Task: estimate the r2SCAN result for the (001) surface of La6PtI10 [P-1].
Answer: r2SCAN molecular adsorption energy of H2 -0.09 eV

Task: estimate the r2SCAN result for the (110) surface of LiCuIn4 [I4/mcm].
Answer: r2SCAN molecular adsorption energy of H2 -0.07 eV